Q: What does HSE06 give for Bi₃Hf₂Sb₃ (Cm, #8)?
A: The unit cell volume is 416.6 Å³ and the number of atoms in the cell is 16.

Task: estimate the r2SCAN result for Ag₂Mg₄Sr (P4₂/mnm, #136).
Answer: unit cell volume (Z = 2) 331.9 Å³ and volume per atom 23.71 Å³

Q: What does PBE give for Fe₂LaGe₂ (I4/mmm, #139)?
A: The unit cell volume (10 atoms) is 174.7 Å³.

Q: What does rVV10 give for diaspore (aluminum oxide hydroxide) (Pnma, #62)?
A: The unit cell volume is 122.4 Å³ and the number of formula units Z is 4.

Q: What does r2SCAN give for PdAuLaGe₂ (I4̄m2, #119)?
A: The unit cell volume (Z = 2) is 201.5 Å³ and the volume per atom is 20.15 Å³.

Q: What does PBEsol give for WMoS4 (Cmmm)?
A: The unit cell volume is 215.7 Å³ and the number of formula units Z is 2.

Q: What does HSE06 give for HfHgCuNaO₄ (P1̄, #2)?
A: The unit cell volume (16 atoms) is 232.3 Å³.

Task: estimate the r2SCAN+rVV10 result for VO(AsO4) (P4/n).
Answer: unit cell volume 163.5 Å³, number of formula units Z 2 and volume per atom 11.68 Å³

Task: estimate the PBEsol result for silver gallium diselenide (AgGaSe₂) (Ama2, #40).
Answer: unit cell volume (Z = 8) 787.3 Å³

Q: What does HSE12s+SOC give for GaGeBi₂ (Fm3̄m, #225)?
A: The unit cell volume (16 atoms) is 414.3 Å³ and the volume per atom is 25.89 Å³.

Q: What does HSE06 give for Ta3Nb3As3SbP2 (C2)?
A: The unit cell volume (Z = 2) is 414.8 Å³ and the volume per atom is 17.29 Å³.

Q: What does PBE give for Cu₉Ni₂As₃ (Amm2, #38)?
A: The unit cell volume is 356.7 Å³, the number of formula units Z is 2 and the volume per atom is 12.74 Å³.

Task: estimate the PBEsol result for K₂SbNbO₆ (Pmm2, #25).
Answer: unit cell volume (10 atoms) 126.5 Å³

Q: What does r2SCAN+rVV10 give for C32H28N2S4 (P-1)?
A: The unit cell volume is 665.9 Å³, the number of atoms in the cell is 66 and the volume per atom is 10.09 Å³.

Task: estimate the r2SCAN result for SnF4 (I4/mmm).
Answer: unit cell volume 130.8 Å³ and number of formula units Z 2

Task: estimate the HSEsol result for ordered In₂TeSe₁.₈₇₅S₀.₁₂₅ (Cm, #8).
Answer: unit cell volume (80 atoms) 2714 Å³